Calculations on Bi10Se3 in R-3m with r2SCAN+rVV10 yield a volume of the unit cell (hexagonal axes) of 1285 Å³, a number of atoms in the cell of 39 and a volume per atom of 32.96 Å³.